DFT results

## TiMnGa2 [P4/mmm]
r2SCAN results
unit cell volume (4 atoms): 59.60 Å³

## CaLaS2 [R-3m]
PET-OMat-S (machine-learned potential) results
conventional cell volume (hexagonal axes, Z = 3): 292.2 Å³

## Ba2SrH3O3Br3 [R3]
r2SCAN results
volume of the conventional unit cell (hexagonal axes, Z = 3): 763.9 Å³
volume per atom: 21.22 Å³

## Sr2SiGeS6 [Fm-3m]
r2SCAN results
volume of the unit cell: 845.0 Å³
number of formula units Z: 4